Crystal & Symmetry & Method & Remark & Largest spin moment on one atom [μB] \\
\hline
VSb3Se8 & R-3m & HSE06+D3(BJ) & - & 2.057 \\
RuAlCl6 & R-3m & sX-LDA & not the ground state & 0.980 \\